First-principles data

With rVV10, we obtain for Ga substituting for Be in Be2Cl3I (Cm) (1 in 12) a calculated largest Eg near the Fermi energy of 2.890 eV and a calculated HOMO-LUMO gap of 0.279 eV.

With mBEEF, we obtain for Cs₂GeAs₂ (Ibam) a calculated largest Eg near the Fermi energy of 1.422 eV and a calculated HOMO-LUMO gap of 1.422 eV.